DFT results

[r2SCAN+rVV10] monoclinic PdSO4 (space group Cc, monoclinic): volume of the conventional unit cell = 648.5 Å³, number of atoms in the cell = 48, volume per atom = 13.51 Å³
[r²SCAN] orthorhombic TaO(AsO4) (space group Cmc21, orthorhombic): volume of the conventional unit cell (Z = 4) = 436.8 Å³
[r²SCAN] tetragonal Pt5SiSb (space group P4/mmm, tetragonal): volume of the conventional unit cell (7 atoms) = 112.9 Å³, volume per atom = 16.13 Å³
[HSE06] monoclinic ordered SrZn0.5Cd1.5AlSi (space group C2, monoclinic): volume of the conventional unit cell (20 atoms) = 450.6 Å³, volume per atom = 22.53 Å³
[r²SCAN] cubic La2Al2O (space group Fd-3m, cubic): volume of the conventional unit cell (120 atoms) = 2498 Å³
[PET-MAD-S 1.6+D3(BJ) (machine-learned potential)] rhombohedral Al2PAs (space group R3m, rhombohedral): volume of the conventional unit cell (hexagonal axes) = 256.6 Å³, number of formula units Z = 3
[r²SCAN] orthorhombic Y3ZnN (space group Pnma, orthorhombic): volume of the conventional unit cell (Z = 4) = 425.2 Å³
[r2SCAN+rVV10] orthorhombic Tl2CaCl3F (space group Immm, orthorhombic): volume of the conventional unit cell (14 atoms) = 379.7 Å³, volume per atom = 27.12 Å³
[PBEsol] cubic ZrRhCuSn (space group F-43m, cubic): volume of the conventional unit cell = 262.8 Å³, number of atoms in the cell = 16
[r²SCAN] hexagonal Ti6SnC3 (space group P63/mmc, hexagonal): volume of the conventional unit cell = 278.0 Å³, number of formula units Z = 2
[MACE-MPA-0 (machine-learned potential)] orthorhombic HgSO4 (space group Pmn21, orthorhombic): volume of the conventional unit cell = 165.6 Å³, number of atoms in the cell = 12
[MACE-MPA-0 (machine-learned potential)] Sr2TcO4 (space group I4/mmm): volume of the conventional unit cell = 196.5 Å³, number of atoms in the cell = 14
[SevenNet-0 (machine-learned potential)] Hf3TiO8 (space group Cmmm): volume of the conventional unit cell = 252.5 Å³, number of formula units Z = 2, volume per atom = 10.52 Å³
[PET-OMat-S+D3(BJ) (machine-learned potential)] tetragonal LiBSe2 (space group I-42d, tetragonal): volume of the conventional unit cell (16 atoms) = 275.2 Å³
[r²SCAN] BaUO3 (space group Pnma): volume of the conventional unit cell = 345.0 Å³, number of atoms in the cell = 20
[rev-vdW-DF2] GaB5N6 (space group P-62m): volume of the conventional unit cell (12 atoms) = 115.7 Å³